Calculated properties

Pm-3m ErMg(110) on Pnma Ca2Ge(011) by r2SCAN+rVV10 with HSE06 band edges (remark: this method failed a lab check: a barrier's change between two metals on one substrate; 4f levels left out) => electron barrier 0.395 eV, hole barrier 0.299 eV
nickel(111) deposited on lithium niobate (11−20) by r2SCAN+rVV10 with HSE06 band edges => electron barrier 1.04 eV
HfW2/aluminum nitride (000-1) stack by r2SCAN with HSE06 band edges (remark: this method failed its lab check) => electron barrier 1.11 eV, hole barrier 4.49 eV
orthorhombic dinickel silicide (001)/rhombohedral boron suboxide (01-12) contact by r2SCAN+rVV10 with HSE06 band edges (remark: this method failed a lab check: a barrier's change between two metals on one substrate) => electron barrier 1.18 eV, hole barrier 1.62 eV